Calculated properties

tetragonal WPt2 [No. 139] / MACE-MPA-0 (machine-learned potential) / unit-cell volume (6 atoms) 95.68 Å³ / volume per atom 15.95 Å³
CaAg4ZnGa2 [R-3m] / r²SCAN / cell volume V (hexagonal axes, Z = 3) 455.5 Å³